Calculated properties

| Compound | Space group | Theory | Remark | Result |
|---|---|---|---|---|
| monoclinic Bi<sub>4</sub>Te<sub>5</sub>S | Cm | HSE06 with spin–orbit coupling | - | smallest eigenvalue of the σ/τ tensor at zero doping and 300 K 0.18 ×10¹⁸ per Ω m s; smallest eigenvalue of the σ/τ tensor at zero doping and 600 K 0.64 ×10¹⁸ per Ω m s; smallest eigenvalue of the σ/τ tensor at zero doping and 900 K 1.4 ×10¹⁸ per Ω m s |
| rhombohedral potassium cadmium arsenide (KCd<sub>4</sub>As<sub>3</sub>) | R-3m | r²SCAN with spin–orbit coupling | The undoped crystal's own electrons and holes change the coefficient by 10 μV/K or more up to 10¹⁹ per cm³ at 300 K, up to 10²⁰ at 600 K and up to 10²⁰ at 900 K, and the second set's often at heavier doping and lower temperature too. Those values, of which some even have their sign reversed, hang on the gap, and on giving electrons and holes the same relaxation time. r2SCAN usually makes a gap too narrow | intrinsic electrical conductivity divided by the relaxation time at 300 K 1.2 ×10¹⁸ per Ω m s; intrinsic electrical conductivity divided by the relaxation time at 600 K 3.6 ×10¹⁸ per Ω m s; intrinsic electrical conductivity divided by the relaxation time at 900 K 6.3 ×10¹⁸ per Ω m s |
| rhombohedral hafnium zirconium sulfide (Hf<sub>3</sub>ZrS<sub>8</sub>) | R-3m | r²SCAN with spin–orbit coupling | The undoped crystal's own electrons and holes change the coefficient by 10 μV/K or more up to 10¹⁸ per cm³ at 900 K, and the second set's often at heavier doping and lower temperature too. Those values hang on the gap, and on giving electrons and holes the same relaxation time. r2SCAN usually makes a gap too narrow. HSE06 gives these bands a gap of 1.69 eV | conductivity-to-relaxation-time ratio (undoped, a direction, 600 K) 0.00012 ×10¹⁸ per Ω m s; conductivity-to-relaxation-time ratio (undoped, a direction, 900 K) 0.011 ×10¹⁸ per Ω m s; relaxation-time-normalized electrical conductivity of the undoped crystal parallel to the c axis at 600 K 0.00014 ×10¹⁸ per Ω m s; relaxation-time-normalized electrical conductivity of the undoped crystal parallel to the c axis at 900 K 0.011 ×10¹⁸ per Ω m s |
| orthorhombic Cu<sub>2</sub>CdGeTe<sub>2</sub>S<sub>2</sub> | Fmm2 | r²SCAN with spin–orbit coupling | The undoped crystal's own electrons and holes change the coefficient by 10 μV/K or more up to 10¹⁸ per cm³ at 300 K, up to 10¹⁹ at 600 K and up to 10²⁰ at 900 K, and the second set's often at heavier doping and lower temperature too. Those values, of which some even have their sign reversed, hang on the gap, and on giving electrons and holes the same relaxation time. r2SCAN usually makes a gap too narrow. HSE06 gives these bands a gap of 0.72 eV | relaxation-time-normalized electrical conductivity of the undoped crystal parallel to the c axis at 300 K 0.020 ×10¹⁸ per Ω m s; relaxation-time-normalized electrical conductivity of the undoped crystal parallel to the c axis at 600 K 0.44 ×10¹⁸ per Ω m s; relaxation-time-normalized electrical conductivity of the undoped crystal parallel to the c axis at 900 K 1.6 ×10¹⁸ per Ω m s |
| rhombohedral platinum titanium sulfide (PtTi<sub>3</sub>S<sub>8</sub>) | R-3m | r²SCAN with spin–orbit coupling | The undoped crystal's own electrons and holes change the coefficient by 10 μV/K or more up to 10¹⁹ per cm³ at 600 K and up to 10²⁰ at 900 K, and the second set's often at heavier doping and lower temperature too. Those values hang on the gap, and on giving electrons and holes the same relaxation time. r2SCAN usually makes a gap too narrow. HSE06 gives these bands a gap of 0.74 eV | intrinsic electrical conductivity divided by the relaxation time at 300 K 0.011 ×10¹⁸ per Ω m s; intrinsic electrical conductivity divided by the relaxation time at 600 K 0.47 ×10¹⁸ per Ω m s; intrinsic electrical conductivity divided by the relaxation time at 900 K 2.4 ×10¹⁸ per Ω m s |
| Be2Sn2As3P | C2 | r²SCAN with spin–orbit coupling | The undoped crystal's own electrons and holes change the coefficient by 10 μV/K or more up to 10¹⁸ per cm³ at 900 K, and the second set's often at heavier doping and lower temperature too. Those values hang on the gap, and on giving electrons and holes the same relaxation time. r2SCAN usually makes a gap too narrow. HSE06 gives these bands a gap of 1.26 eV | intrinsic conductivity normalised by the scattering time τ along the axis of highest σ at 600 K 0.00090 ×10¹⁸ per Ω m s; intrinsic conductivity normalised by the scattering time τ along the axis of highest σ at 900 K 0.034 ×10¹⁸ per Ω m s; undoped σ/τ along the second-best conducting axis at 600 K 0.00084 ×10¹⁸ per Ω m s; undoped σ/τ along the second-best conducting axis at 900 K 0.032 ×10¹⁸ per Ω m s; smallest eigenvalue of the σ/τ tensor at zero doping and 600 K 0.00034 ×10¹⁸ per Ω m s; smallest eigenvalue of the σ/τ tensor at zero doping and 900 K 0.014 ×10¹⁸ per Ω m s |
| hexagonal calcium phosphide (CaP) | P-62m | r²SCAN with spin–orbit coupling | The undoped crystal's own electrons and holes change the coefficient by 10 μV/K or more up to 10¹⁸ per cm³ at 600 K and up to 10¹⁹ at 900 K, and the second set's often at heavier doping and lower temperature too. Those values, of which some even have their sign reversed, hang on the gap, and on giving electrons and holes the same relaxation time. r2SCAN usually makes a gap too narrow. HSE06 gives these bands a gap of 0.97 eV | conductivity-to-relaxation-time ratio (undoped, a direction, 300 K) 8.4e-06 ×10¹⁸ per Ω m s; conductivity-to-relaxation-time ratio (undoped, a direction, 600 K) 0.0087 ×10¹⁸ per Ω m s; conductivity-to-relaxation-time ratio (undoped, a direction, 900 K) 0.12 ×10¹⁸ per Ω m s; relaxation-time-normalized electrical conductivity of the undoped crystal parallel to the c axis at 300 K 4.9e-05 ×10¹⁸ per Ω m s; relaxation-time-normalized electrical conductivity of the undoped crystal parallel to the c axis at 600 K 0.051 ×10¹⁸ per Ω m s; relaxation-time-normalized electrical conductivity of the undoped crystal parallel to the c axis at 900 K 0.66 ×10¹⁸ per Ω m s |
| monoclinic technetium phosphide (Tc<sub>2</sub>P<sub>3</sub>) | C2/m | r²SCAN with spin–orbit coupling | The undoped crystal's own electrons and holes change the coefficient by 10 μV/K or more up to 10²¹ per cm³ at 300 K, up to 10²¹ at 600 K and up to 10²¹ at 900 K, and the second set's often at heavier doping and lower temperature too. Those values hang on the overlap, and on giving electrons and holes the same relaxation time. r2SCAN can close a real gap. HSE06 gives these bands no gap | smallest eigenvalue of the σ/τ tensor at zero doping and 300 K 55 ×10¹⁸ per Ω m s; smallest eigenvalue of the σ/τ tensor at zero doping and 600 K 58 ×10¹⁸ per Ω m s; smallest eigenvalue of the σ/τ tensor at zero doping and 900 K 60 ×10¹⁸ per Ω m s |